Calculated properties

According to AMSET without the carriers' screening of phonons (r2SCAN's bands fitted to HSE06's, with spin-orbit coupling), CuGaTe4Zn2 in I-42m has a share of polar phonons in the pure crystal's scattering of holes at 600 K of 93 %, a ratio of the best axis's peak power factor with holes at 600 K by AMSET to the worst axis's at that doping of 1.0, a peak power factor with holes at 600 K by AMSET along the best axis of 19.8 μW/(cm K²), a conductivity with 10¹⁹ holes per cm³ at 600 K by AMSET of 74 S/cm and a mobility with 10¹⁹ holes per cm³ at 600 K by AMSET of 46 cm²/(V s).
At the AMSET without the carriers' screening of phonons (r2SCAN's bands fitted to HSE06's, with spin-orbit coupling) level, AgHgIS in P2_12_12_1 shows a share of polar phonons in the pure crystal's scattering of holes at 600 K of 96 %, a ratio of the best axis's peak power factor with holes at 600 K by AMSET to the worst axis's at that doping of 2.0, a peak power factor with holes at 600 K by AMSET along the best axis of 2.2 μW/(cm K²), a conductivity with 10¹⁹ holes per cm³ at 600 K by AMSET of 0.00 S/cm and a mobility with 10¹⁹ holes per cm³ at 600 K by AMSET of 0.0 cm²/(V s).